{"formula": "monoclinic Ag5NaF6", "sg": "C2/m", "xc": "hybrid DFT (HSE06)", "calculated E_gap [eV]": 1.67}